Simulation summary

crystal	symmetry	theory	result
LaPtCd2	No. 63	DFT (r2SCAN)	volume of the unit cell 373.4 Å³; number of formula units Z 4
Sr2Ir5B4	Fmmm	DFT (r2SCAN)	volume of the conventional unit cell (44 atoms) 635.4 Å³
Hf3Ni2Ru3B2	No. 10	DFT (r2SCAN)	cell volume (Z = 2) 265.4 Å³
ScPd5Sb	No. 123	r2SCAN+D3(BJ)	volume of the conventional unit cell 117.8 Å³; number of formula units Z 1
TlCuZrTeS2	No. 63	r2SCAN+rVV10	unit cell volume 596.4 Å³; number of formula units Z 4
beta-Nb2N	No. 162	DFT (r2SCAN)	cell volume V 121.2 Å³; number of formula units Z 3
Sr3Sc2O5I2	No. 63	r2SCAN+rVV10	cell volume V (48 atoms) 940.8 Å³
BaRhSO6	No. 149	DFT (r2SCAN)	conventional cell volume (Z = 1) 120.3 Å³
Zr4AuInN2	No. 187	MACE-MPA-0 (machine-learned potential)	unit cell volume 137.1 Å³; number of atoms in the cell 8; volume per atom 17.14 Å³
hexagonal CdS	-	DFT-PBEsol	unit cell volume 98.45 Å³; number of formula units Z 2
hexagonal GaTe	P63/mmc	optB86b-vdW	volume of the unit cell (8 atoms) 246.0 Å³
K2PbO3	No. 36	DFT-PBE	conventional cell volume (Z = 4) 464.0 Å³; volume per atom 19.34 Å³